Computed values

At the r2SCAN+rVV10 level, intermetallic Lu5NiPb3 (space group P-62m) shows a volume of the conventional unit cell of 441.5 Å³, a number of formula units Z of 2 and a volume per atom of 24.53 Å³.
At the HSE06+D3(BJ) level, C2H6Cu (space group P21/c) shows a cell volume V (Z = 2) of 134.4 Å³.
At the DFT (r2SCAN) level, Rb4Cu5O10 (space group C2/m) shows a volume of the unit cell (Z = 2) of 633.1 Å³.
According to DFT (r2SCAN), zirconium ruthenium boride (ZrRuB4) (space group Cmmm) has a cell volume (Z = 4) of 228.2 Å³.
At the PET-OMAD-S (machine-learned potential) level, IrRh4 (space group R-3m) shows a cell volume (hexagonal axes) of 204.1 Å³, a number of atoms in the cell of 15 and a volume per atom of 13.61 Å³.
According to DFT (r2SCAN), GaAlTe3 (space group Cmc21) has a unit-cell volume (20 atoms) of 644.8 Å³.
At the DFT-PBE level, cesium palladium carbide (Cs2PdC2) (space group P-3m1) shows a unit cell volume of 151.2 Å³ and a number of formula units Z of 1.
According to PET-OMat-S (machine-learned potential), intermetallic AuNiGa2 (space group P3m1) has a volume of the conventional unit cell (4 atoms) of 62.99 Å³ and a volume per atom of 15.75 Å³.
According to DFT-PBE, As1 Au1 Cl6 Cs2 (space group Fm-3m) has a unit cell volume (40 atoms) of 1174 Å³.
At the DFT (r2SCAN) level, Al1 Ga1 Mg1 Se3 Te1 (space group P1) shows a volume of the conventional unit cell (Z = 1) of 191.6 Å³.
At the DFT-PBEsol level, PdCN2 (space group P63/mmc) shows a unit-cell volume of 87.22 Å³, a number of formula units Z of 2 and a volume per atom of 10.90 Å³.
At the DFT-PBEsol level, lead zinc sulfide (Pb2ZnS3) (space group Cmcm) shows a volume of the unit cell (24 atoms) of 548.3 Å³.
According to DFT-PBEsol, Ga6 N2 P3 Sb1 (space group Pm) has a conventional cell volume (12 atoms) of 214.4 Å³.
According to DFT (r2SCAN), Sc2InN (space group R-3m) has a unit cell volume (hexagonal axes) of 206.4 Å³ and a number of atoms in the cell of 12.
According to r2SCAN+rVV10, Al1 B1 N1 P1 (space group C2/m) has a unit cell volume of 203.1 Å³, a number of formula units Z of 4 and a volume per atom of 12.69 Å³.
At the DFT-PBEsol level, Br3 H2 I1 K2 (space group P3m1) shows a volume of the conventional unit cell of 303.5 Å³ and a number of formula units Z of 1.